First-principles data

[r2SCAN meta-GGA] orthorhombic YRhPt (Imma): unit cell volume = 217.0 Å³, number of formula units Z = 4
[DFT (PBEsol)] cubic Zr₃NbC₄ (Pm-3m): cell volume (8 atoms) = 98.03 Å³
[optB86b-vdW] monoclinic GeAs₄Te₇ (C2/m): unit-cell volume (Z = 2) = 701.0 Å³, volume per atom = 29.21 Å³
[PBE+U] orthorhombic GdAu₄In₆ (Fddd): volume of the conventional unit cell = 2111 Å³, number of formula units Z = 8, volume per atom = 23.99 Å³